Calculated properties

compound & symmetry & theory & density of states at the Fermi level [per eV per atom] \\
\hline
TaVC & P3m1 & r2SCAN meta-GGA & 0.30 \\
CuMnHfSe4 & Imma & r2SCAN meta-GGA & 0.29 \\
Ag1 Bi1 Sn2 & #123 & r2SCAN+rVV10 & 0.53 \\
MgZrAu2 & Fm-3m & r2SCAN meta-GGA & 0.46 \\